DFT results

With r2SCAN meta-GGA, we obtain for MgZnO$_2$ (No. 156) a total magnetic moment per formula unit of 0.00 μB.
With r2SCAN meta-GGA, we obtain for Tc$_2$AlSi (No. 99) a total magnetic moment per formula unit of 0.00 μB.